rhombohedral Al4 Au1 Ca1 Ge2 (R$\bar{3}$m) was studied in PBEsol, where its incompressibility equals 73 GPa. Within PET-OMat-S (machine-learned potential), TiAlC2 (P4/mmm) is found to have an incompressibility of 210 GPa. Measurements on MgSiO3 (C2/c) find a bulk modulus of 104 GPa (clinoenstatite HP-C2/c, high-pressure phase). Within r2SCAN+rVV10, high-temperature clinoenstatite (MgSiO3) (C2/c) is found to have an incompressibility of 125 GPa. Within r2SCAN, rhombohedral Al8 Sc3 Ti1 (R3m) is found to have an incompressibility of 99 GPa. tetragonal Al5 Fe1 Rh4 (P4/mmm) was studied in r2SCAN, where its incompressibility equals 190 GPa. D022 VAl$_3$ was studied in r2SCAN, where its incompressibility equals 132 GPa. Within r2SCAN, NbIr7 (Fm-3m) is found to have an incompressibility of 354 GPa. Within r2SCAN, MoSi2C3 (I-4m2) is found to have an incompressibility of 221 GPa. Within r2SCAN, monoclinic Ge2 Sc6 Sn1 Te3 (C2/m) is found to have an incompressibility of 68 GPa. Cu4InSn (F-43m) was studied in r2SCAN, where its incompressibility equals 113 GPa. orthorhombic Ag3 Y1 (Pmmn) was studied in r2SCAN, where its incompressibility equals 85 GPa. trigonal Bi4 In1 Sb3 Sn4 (P3m1) was studied in r2SCAN+rVV10, where its incompressibility equals 38 GPa.